Simulation summary

trigonal SrLaAg₂Si₂ (P3̄m1) by SevenNet-0 (machine-learned potential) → cell volume V (Z = 1) 148.1 Å³
B2 YIn (Pm3̄m) by DFT (r2SCAN) → cell volume V 52.99 Å³, number of atoms in the cell 2